Calculated properties

According to PBEsol, Sc4NiPd2Zn in R-3m has a volume of the conventional unit cell (hexagonal axes) of 409.4 Å³ and a number of formula units Z of 3.
According to PET-MAD-S 1.6 (machine-learned potential), LuGeTe in P4/nmm has a cell volume V of 143.4 Å³ and a number of atoms in the cell of 6.
At the WC level, ScC₂ in P6/mmm shows a unit cell volume of 24.60 Å³, a number of formula units Z of 1 and a volume per atom of 8.198 Å³.
According to r2SCAN+SOC, BaAu₂GaGe in I4̄m2 has a conventional cell volume (10 atoms) of 229.7 Å³ and a volume per atom of 22.97 Å³.
According to HSE06, ScZr₂Au₃Al₃ in Amm2 has a unit-cell volume (18 atoms) of 332.4 Å³ and a volume per atom of 18.46 Å³.
At the r2SCAN+rVV10 level, SrPbS₂ in P4/mmm shows a volume of the unit cell of 106.8 Å³, a number of formula units Z of 1 and a volume per atom of 26.69 Å³.
According to PBE, Mn₄CoB₂P in I4/mcm has a volume of the unit cell (Z = 4) of 313.6 Å³ and a volume per atom of 9.800 Å³.
According to PBE, CSi9 in Cm has a volume of the conventional unit cell of 360.9 Å³ and a number of atoms in the cell of 20.
At the r2SCAN level, BaPdTe in F-43m shows a volume of the unit cell (Z = 4) of 364.3 Å³ and a volume per atom of 30.36 Å³.
According to r2SCAN+U, CoW₃(PO₄)₆ in R3 has a cell volume V (hexagonal axes) of 1396 Å³, a number of atoms in the cell of 102 and a volume per atom of 13.69 Å³.
At the r2SCAN level, NbV₄Au₅ in P4/mmm shows a unit cell volume of 156.5 Å³ and a number of atoms in the cell of 10.
According to PBE, Pt₂Si₃ in P6₃/mmc has a unit cell volume of 162.6 Å³ and a number of atoms in the cell of 10.